formula, space group, theory, result
KCu4(AsO4)3, C2/c, r²SCAN+U, unit cell volume 991.2 Å³; number of atoms in the cell 80; volume per atom 12.39 Å³
Sn2GeSi, I2_12_12_1, revPBE, unit cell volume 476.0 Å³; number of formula units Z 4; volume per atom 29.75 Å³